Calculated properties

| Formula | Symmetry | Case | Method | Remark | Result | lab value |
|---|---|---|---|---|---|---|
| AlNbO4 | Pnc2 | - | r2SCAN | signs depend on the cell's orientation | electrons' part of the Pockels coefficient (r33) 0.72 pm/V; electrons' part of the Pockels coefficient (r51) 0.05 pm/V; electrons' part of the Pockels coefficient (r42) -0.33 pm/V; electrons' part of the Pockels coefficient (r13) 0.05 pm/V; electrons' part of the Pockels coefficient (r23) -0.29 pm/V | - |
| In (110) [I4/mmm] on CaMg2Bi2 (0001) [P-3m1] | - | - | r2SCAN+rVV10 | - | shortest distance across 2.88 Å | - |
| MnIr5 | P2/m | - | r2SCAN | - | volume 14.1 Å³ per atom | - |
| ordered WTiS3.5Se0.5 | P3m1 | -1.5% biaxial strain in the (0001) plane | HSE06+D3(BJ) | - | volume 17.2 Å³ per atom | - |
| VCr6Mn2 | C2/m | - | r2SCAN | - | states at the Fermi level per eV per atom of its element (V 3d) 0.71; states at the Fermi level per eV per atom of its element (Cr 3d) 0.48; states at the Fermi level per eV per atom of its element (Mn 3d) 0.49 | - |
| TiB (001) [Pnma] on RbN3 (001) [I4/mcm] | - | - | r2SCAN+rVV10 | - | shortest distance across 1.40 Å; interface dipole 0.05 eV | - |
| CoGaGe | Pnma | - | r2SCAN | - | energy of formation -0.07 eV per atom | - |
| Zr2Ni3Si4 | Cmce | - | r2SCAN | - | field gradient Vzz (Zr) -6.45 ×10²¹ V/m²; field gradient's asymmetry (Zr) 0.94; quadrupole coupling size (Zr) 27.5 MHz; highest NQR line (Zr) 7.33 MHz | - |
| double perovskite Sr2YOsO6 | - | (010) surface, top layer O, then O and Sr | r2SCAN | - | theoretical gap at face 0.86 eV | - |
| rhombohedral tungsten disulphide | - | - | r2SCAN+D3(BJ) | - | theoretical band gap 1.15 eV | optical gap 2.07 eV (3R) |
| Ti2Rh2Au | P4/mbm | - | r2SCAN | - | theoretical band gap 0.00 eV | - |
| SrLaCuSe3 | Cmcm | (010) surface, ending in half a plane of Sr over 2 Se, from the bulk band edges | r2SCAN+rVV10 | - | surface electron affinity 1.96 eV | - |